{"compound": "MgNi4As2", "space_group": "P42/mnm, No. 136", "method": "r²SCAN", "unscreened Drude plasma energy [eV]": 3.60, "lowest unscreened intraband plasma energy over electric-field directions [eV]": 3.24, "energy of the lowest plasmon mode [eV]": 18.21, "plasmonic figure of merit −ε′/ε″ at 633 nm": 0.25, "solar absorptance αs (opaque) [%]": 40, "T_lum (film thickness 10 nm) [%]": 34}